First-principles data

| Compound | Space group | System | Functional | Remark | Result | experimental value |
|---|---|---|---|---|---|---|
| orthorhombic Ba2TeSe | Pmmn | - | r²SCAN+rVV10 | - | gap slope with pressure -52.1 meV/GPa; calculated gap slope with log volume 1.88 eV; calculated least direct gap slope with log volume 1.88 eV; hydrostatic bulk modulus 36.0 GPa | - |
| AlP/AlAs0.5P0.5 heterojunction grown on AlP(001) | - | - | HSE06+SOC | - | electron barrier from the first layer into the second 0.0511 eV; hole barrier from the first layer into the second -0.401 eV; calculated first layer's gap 2.25 eV; calculated second layer's gap 1.90 eV | - |
| HePd7Al12 | P3m1 | no spin | DFT-r2SCAN | - | formation energy -0.61 eV/atom | - |
| NaPtO(SO4) | C2/c | - | r²SCAN shifted to the HSE06 gap | - | electronic permittivity 9.74; birefringence at long wavelengths 3.111; birefringence at 589 nm 1.426; onset of direct absorption at 1 per μm 1.49 eV; calculated onset above band gap 0.00 eV | - |
| tetragonal AgAl3As2Te2 | P-4m2 | Si_Al center, 1d site at (0, 0, 0.5) | DD-RSH-CAM | further charges may be stable | transition level above valence band (+1/-1) 1.39 eV; transition level below conduction band (+1/-1) 0.34 eV | - |
| orthorhombic lithium calcium copper silicide (LiCaCuSi) | Pmmn | - | DFT-r2SCAN | - | volume 18.2 Å³/atom | - |
| ZnCd3STe3 | R3m | - | DFT-PBEsol | - | volume 30.1 Å³/atom | - |
| tetragonal strontium zinc nitride (Sr2ZnN2) | I4/mmm | Mn_Zn center, in the growth regime where the defect forms most readily | r²SCAN with HSE06 band edges | - | formation energy with Fermi level at valence band top (charge -1) 2.17 eV | - |
| monoclinic Ag2TeSe2S | Cc | - | r²SCAN+rVV10 | - | field gradient Vzz (Te) -23.1 ×10²¹ V/m²; field gradient's asymmetry (Te) 0.15; field gradient Vzz (S) 17.8 ×10²¹ V/m²; field gradient's asymmetry (S) 0.09; quadrupole coupling size (S) 29.8 MHz; highest NQR line (S) 14.9 MHz | - |
| monoclinic iron ruthenium telluride (FeRuTe4) | P2/m | - | r²SCAN+SOC | The undoped crystal's own electrons and holes change the coefficient by 10 μV/K or more up to 10¹⁹ per cm³ at 600 K and up to 10²⁰ at 900 K, and the second set's often at heavier doping and lower temperature too. Those values hang on the gap, and on giving electrons and holes the same relaxation time. r2SCAN usually makes a gap too narrow | undoped conductivity over relaxation time (third, 300 K) 0.00072 ×10¹⁸ per Ω m s; undoped conductivity over relaxation time (third, 600 K) 0.11 ×10¹⁸ per Ω m s; undoped conductivity over relaxation time (third, 900 K) 0.80 ×10¹⁸ per Ω m s | - |
| Sr4SbNTe | Cmcm | - | r²SCAN+SOC | The undoped crystal's own electrons and holes change the coefficient by 10 μV/K or more up to 10¹⁹ per cm³ at 900 K, and the second set's often at heavier doping and lower temperature too. Those values hang on the gap, and on giving electrons and holes the same relaxation time. r2SCAN usually makes a gap too narrow. HSE06 gives these bands a gap of 1.09 eV | undoped carriers of each sign (600 K) 3.6e+16 per cm³; undoped carriers of each sign (900 K) 7.2e+17 per cm³ | - |
| monoclinic gallium selenide (Ga2Se3) | C2/m | - | r²SCAN+rVV10 | - | energy above hull 91 meV/atom; cohesive energy 3.44 eV/atom; density 4.99 g/cm³ | Ga2Se3 (phase not stated): cohesive energy 3.37 eV per atom (heats of formation) |
| orthorhombic cesium barium chloride (Cs2BaCl4) | Pbam | - | r²SCAN+rVV10 | - | quadrupole coupling size (Ba) 49.4 MHz; highest NQR line (Ba) 24.9 MHz | - |
| rhombohedral Ga2PAs | R-3m | - | DFT-r2SCAN | - | formation energy -0.32 eV/atom | - |
| Cu2WS4/MoSTe heterobilayer | - | - | HSE06 with r²SCAN's spin-orbit shift | - | calculated lower sheet's gap 1.490 eV; calculated upper sheet's gap 2.485 eV | - |
| tetragonal Zn4Cu intermetallic | I4/mmm | - | MACE-MPA-0 (machine-learned potential) | - | bulk modulus 76 GPa | - |
| Ga3AlSb2As2 | Fmm2 | - | DFT-PBEsol | doubtful: the gap is so narrow that the bands may be crossed or inverted | calculated band gap 0.10 eV | - |
| CuHg2AlTe4 | Pmn21 | - | r²SCAN+SOC | The undoped crystal's own electrons and holes change the coefficient by 10 μV/K or more up to 10¹⁸ per cm³ at 600 K and up to 10¹⁹ at 900 K, and the second set's often at heavier doping and lower temperature too. Those values, of which some even have their sign reversed, hang on the gap, and on giving electrons and holes the same relaxation time. r2SCAN usually makes a gap too narrow. HSE06 gives these bands a gap of 0.80 eV | undoped Seebeck coefficient with scattering by density of states (300 K) -601 μV/K; undoped Seebeck coefficient with scattering by density of states (600 K) -293 μV/K; undoped Seebeck coefficient with scattering by density of states (900 K) -195 μV/K | - |
| ilmenite NaNbO3 | - | - | DFT-r2SCAN | - | energy above hull 0.0 meV/atom; cohesive energy 5.95 eV/atom; density 4.25 g/cm³ | NaNbO3 (lueshite, Pbcm): density 4.44 g/cm³ |
| orthorhombic indium tin bromide (In3SnBr5) | P2_12_12_1 | - | r²SCAN+rVV10 | - | mean Bader charge (In) 0.73 e; mean Bader charge (Sn) 1.17 e; mean Bader charge (Br) -0.67 e | - |
| tetragonal ruthenium aluminum germanide (Ru5AlGe4) | P4/mmm | - | DFT-r2SCAN | - | mean interband ε2 from 800 to 2500 nm 12 | - |
| wadsleyite (Mg2SiO4) | Imma | - | DFT-r2SCAN | - | percent change of axes for 1 percent of volume (a) 0.29; percent change of axes for 1 percent of volume (b) 0.29; percent change of axes for 1 percent of volume (c) 0.42 | - |
| SrCoNi2 | R-3m | - | DFT-r2SCAN | - | interband ε2 (0.5 eV) 23; interband ε2 (0.75 eV) 19; interband ε2 (1 eV) 25; interband ε2 (1.25 eV) 23; interband ε2 (1.5 eV) 16; interband ε2 (2 eV) 13 | - |
| orthorhombic sodium manganese oxide (Na4Mn2O5) | Fddd | - | r²SCAN+U | - | hole mass (along a) 4.4 m_e; hole mass (along b) 6.8 m_e | - |